{"formula": "Al3LaCaO7", "sg": "#4", "xc": "HSE06 hybrid DFT", "total magnetic moment [μB/formula unit]": 0.00}
{"formula": "FeNaGe2O6 pyroxene", "xc": "DFT-LDA", "remark": "not the ground state", "total magnetic moment [μB/formula unit]": 5.0}
{"formula": "Mn2Ga2S5", "sg": "P-3m1", "xc": "HSE06 hybrid DFT", "remark": "not the ground state", "total magnetic moment [μB/formula unit]": 10.00}
{"formula": "NiCo", "sg": "#129", "xc": "mBEEF", "total magnetic moment [μB/formula unit]": 2.54}
{"formula": "Sr9Ca17ZnO27", "sg": "R3m", "xc": "r2SCAN meta-GGA", "total magnetic moment [μB/formula unit]": 0.00}
{"formula": "TiMnNiO4", "sg": "#74", "xc": "DFT (PBEsol)", "total magnetic moment [μB/formula unit]": 3.00}
{"formula": "Be3GeSiON4", "sg": "#44", "xc": "HSE06 hybrid DFT", "total magnetic moment [μB/formula unit]": 0.00}
{"formula": "GaPt2Ba", "sg": "#194", "xc": "r2SCAN meta-GGA", "total magnetic moment [μB/formula unit]": 0.00}
{"formula": "NiTa4P", "sg": "#97", "xc": "r2SCAN meta-GGA", "total magnetic moment [μB/formula unit]": 0.00}
{"formula": "Co5Ge2Si3", "sg": "#123", "xc": "DFT-LDA", "remark": "another spin order may be lower", "total magnetic moment [μB/formula unit]": 2.01}
{"formula": "GaSc2As", "sg": "#63", "xc": "r2SCAN meta-GGA", "total magnetic moment [μB/formula unit]": 0.00}
{"formula": "Fe2CeGe2", "sg": "#139", "xc": "r2SCAN meta-GGA", "total magnetic moment [μB/formula unit]": 6.22}